| crystal | space group | theory | result |
|---|---|---|---|
| Mg8Se5S3 | I4/mmm | r2SCAN+rVV10 | volume of the unit cell (32 atoms) 613.3 Å³ |
| LaRh2Si2C | I4/mmm | DFT (LDA) | volume of the unit cell (12 atoms) 188.9 Å³ |
| V₇Co | #200 | DFT (r2SCAN) | volume of the unit cell (8 atoms) 103.2 Å³ |
| Nb2Mo | I4/mmm | DFT (r2SCAN) | volume of the unit cell 102.7 Å³; number of atoms in the cell 6 |
| Ba₃Sr₂PbO₆ | #5 | DFT (r2SCAN) | volume of the unit cell (24 atoms) 466.6 Å³ |
| zinc-blende ZnS | F-43m | AM05 | volume of the unit cell (8 atoms) 154.2 Å³ |
| PtTe₄ | #166 | r2SCAN+rVV10 | volume of the unit cell (hexagonal axes, Z = 3) 401.4 Å³ |
| BeTe | #216 | DFT-PBEsol | volume of the unit cell 176.0 Å³; number of atoms in the cell 8 |
| Sb₂Se₂Te | #12 | DFT (LDA) | volume of the unit cell (10 atoms) 269.2 Å³ |
| NaO3 | Imm2 | hybrid DFT (HSE06) | volume of the unit cell (Z = 2) 102.3 Å³ |
| TiVO₄ | #20 | hybrid DFT (HSE06) | volume of the unit cell 267.1 Å³; number of formula units Z 4 |
| RbGeBr₂I | #123 | PBE+D3(BJ)-ATM | volume of the unit cell (5 atoms) 176.6 Å³ |
| SrCa3 | Pm-3m | DFT-PBEsol | volume of the unit cell (4 atoms) 172.9 Å³; volume per atom 43.22 Å³ |
| Ti₂GeN | #166 | DFT (LDA) | volume of the unit cell (hexagonal axes, 12 atoms) 148.5 Å³ |
| B1 RbF | - | DFT (r2SCAN) | volume of the unit cell 179.0 Å³; number of atoms in the cell 8 |
| LaCrSb₃ | #57 | r2SCAN+rVV10 | volume of the unit cell 518.0 Å³; number of formula units Z 4 |